compound; space group; case; theory; result
Sc5Pd6Ga; Immm, No. 71; -; r2SCAN meta-GGA; "Sc-3d N(EF) per eV per Sc atom 0.64; Pd-4d N(EF) per eV per Pd atom 0.19; Ga-4s N(EF) per eV per Ga atom 0.081; Ga-4p N(EF) per eV per Ga atom 0.52"
C21H16N2O; Cc, No. 9; -; r²SCAN+rVV10; "N 2p electron count per atom (filled states) 3.6; centre of gravity of the occupied N 2p states with respect to the top of the valence band -6.39 eV"
HfFe2Pt5; I4/mmm, No. 139; -; r2SCAN meta-GGA; formation energy from the elements -0.71 eV/atom
Ag4Zn3Al2; P-1, No. 2; (010) surface; r2SCAN meta-GGA; surface energy σ 1.00 J m⁻²
Mn2FeB2; Pmmn, No. 59; -; r2SCAN meta-GGA; cell volume per atom 9.0 Å³/atom
NiCo2Nb4Se12; C2/m, No. 12; -; r²SCAN+rVV10; "exfoliation energy normalised by in-plane area 22.5 meV/Å²; exfoliation energy per atom 73 meV/atom; monolayer work function 5.42 eV; layer thickness between outermost atomic planes 5.18 angstrom; basal spacing of the crystal 6.51 angstrom"
Hf3ZrO8; P1, No. 1; Zr antisite on the Hf site (ZrHf), site at 0 0 0, multiplicity 1, Wyckoff letter a; HSE06 hybrid DFT; "acceptor ionization energy (0/-1) 5.69 eV; (0/-1) level's depth below the conduction band minimum 0.09 eV"
MgSb3; Cmcm, No. 63; -; r²SCAN+rVV10; "unscreened Drude plasma frequency ħω_p 4.34 eV; smallest principal value of unscreened ħω_p 2.78 eV; first (lowest) plasmon energy 14.93 eV; plasmonic FOM (−Re ε/Im ε) at 633 nm 0.35; solar energy absorption of an opaque layer 37 %; daylight transmittance of a 10 nm film 19 %"